r²SCAN+DMFT at 600 K with a fixed double counting predicts that LaThCo4B4 (P4/mmm) (double counting: fixed, bands: r2scan, kelvin: 600) has a relative DMFT spectral weight of the magnetic ions at the poorer gap edge (taken as 0 for no gap or a gap set by a wide band) of 0.00 % and an electronic heat capacity coefficient by DMFT of 7 mJ/(mol K²). PBEsol+DMFT at 600 K with a fixed double counting predicts that V2TcCo3Si2 (Pn-3m) (double counting: fixed, bands: pbesol, kelvin: 600) has a relative DMFT spectral weight of the magnetic ions at the poorer gap edge (taken as 0 for no gap or a gap set by a wide band) of 0.00 % and an electronic heat capacity coefficient by DMFT of 49.6 mJ/(mol K²). r²SCAN+DMFT at 600 K with a fixed double counting gives AlTi2N (P63/mmc) a relative DMFT spectral weight of the magnetic ions at the poorer gap edge (taken as 0 for no gap or a gap set by a wide band) of 0.00 % and an electronic heat capacity coefficient by DMFT of 4.8 mJ/(mol K²). Experimentally, AlTi2N (P63/mmc) has a Sommerfeld coefficient of 5.92 mJ/(mol K²) (MAX phase, low-temperature heat capacity). PBEsol+DMFT at 600 K with a fixed double counting gives Co2CaP2 (P4/nmm) a relative DMFT spectral weight of the magnetic ions at the poorer gap edge (taken as 0 for no gap or a gap set by a wide band) of 0.00 % and an electronic heat capacity coefficient by DMFT of 14.5 mJ/(mol K²). PBEsol+DMFT at 600 K with a fixed double counting predicts that W2Tb2C3 (C2/m) (remark: 4f levels left out) has a relative DMFT spectral weight of the magnetic ions at the poorer gap edge (taken as 0 for no gap or a gap set by a wide band) of 0.00 % and an electronic heat capacity coefficient by DMFT of 4.2 mJ/(mol K²). PBEsol+DMFT at 600 K with a fixed double counting predicts that Co9Ge4B2 (I-42m) has a relative DMFT spectral weight of the magnetic ions at the poorer gap edge (taken as 0 for no gap or a gap set by a wide band) of 0.00 % and an electronic heat capacity coefficient by DMFT of 56.5 mJ/(mol K²). r²SCAN+DMFT at 600 K with a fixed double counting gives NiDyGe (Pnma) (remark: 4f levels left out) a relative DMFT spectral weight of the magnetic ions at the poorer gap edge (taken as 0 for no gap or a gap set by a wide band) of 0.00 % and an electronic heat capacity coefficient by DMFT of 5.07 mJ/(mol K²). r²SCAN+DMFT at 600 K with a fixed double counting gives LaNiGe3 (I4mm) a relative DMFT spectral weight of the magnetic ions at the poorer gap edge (taken as 0 for no gap or a gap set by a wide band) of 0.00 % and an electronic heat capacity coefficient by DMFT of 2.60 mJ/(mol K²).